formula & symmetry & functional & remark & result \\
\hline
NaBa2O6Br & Fm-3m & MACE-MPA-0 (machine-learned potential) & - & cell volume V (Z = 4) 571.3 Å³ \\
ScIn$_2$Sb$_2$As & No. 187 & LDA & - & cell volume V (Z = 1) 193.6 Å³ \\
Nb$_2$CoRh & No. 123 & r²SCAN & - & cell volume V (4 atoms) 60.20 Å³ \\
SnMgO$_2$ & No. 99 & PBEsol+D3 & doubtful: it relaxed to a cell whose proportions differ from the given one's by over 8% & cell volume V 66.22 Å³; number of formula units Z 1; volume per atom 16.56 Å³ \\
Ni$_2$In & No. 63 & PET-MAD-S 1.6 (machine-learned potential) & - & cell volume V 162.6 Å³; number of formula units Z 4 \\
WMo & No. 129 & r²SCAN & - & cell volume V 63.10 Å³; number of formula units Z 2; volume per atom 15.78 Å³ \\
Zn2AlGa3Se8 & R-3m & r²SCAN & - & cell volume V (hexagonal axes) 909.1 Å³; number of atoms in the cell 42; volume per atom 21.65 Å³ \\
LiBeAlF6 & P1 & r²SCAN & - & cell volume V (Z = 1) 92.25 Å³ \\
B1 germanium carbide & - & LDA & - & cell volume V 78.87 Å³; number of atoms in the cell 8 \\
ordered In$_{0.5}$Ga$_{0.5}$Sb & No. 156 & PBEsol & - & cell volume V (4 atoms) 126.3 Å³ \\
Hf5Mn4Cu & P4/mmm & PBEsol & - & cell volume V 154.8 Å³; number of formula units Z 1; volume per atom 15.48 Å³ \\
Be8Ta3Ti & Fmmm & PET-OMat-S (machine-learned potential) & - & cell volume V 549.7 Å³; number of formula units Z 4 \\
Ag$_{10}$PtAu & No. 69 & EAM (force field) & - & cell volume V (48 atoms) 798.7 Å³; volume per atom 16.64 Å³ \\
CuC$_2$P$_3$ & No. 63 & HSE06+D3(BJ) & doubtful: it relaxed to a cell whose proportions differ from the given one's by over 8% & cell volume V (24 atoms) 349.1 Å³; volume per atom 14.54 Å³ \\
MoW$_2$Sn$_6$ & No. 21 & LDA & - & cell volume V 337.2 Å³; number of atoms in the cell 18; volume per atom 18.73 Å³ \\
CuCo$_4$Ni$_3$ & No. 115 & PBEsol & - & cell volume V (Z = 1) 83.96 Å³; volume per atom 10.50 Å³ \\